Calculated properties

HgCdMg2Te4 (I-4); DFT-HSE06; unit cell volume: 552.4 Å³; number of formula units Z: 2; volume per atom: 34.52 Å³
Ca2SnO4 (I4/mmm); PBEsol+U; unit cell volume (14 atoms): 192.0 Å³
RuSrRbO4 (P4/nmm); DFT-r2SCAN; unit cell volume (14 atoms): 205.2 Å³
Al4Ni3 (C2/m); DFT-PBE; unit cell volume (Z = 2): 202.8 Å³